NbNi4Ga4 (space group P63/mmc) by a learned potential, quasi-harmonic to first order, at constant pressure, on a structure that the potential relaxed and DFT didn't -> Cp at 300 K (MLIP) 214.2 J/(mol K)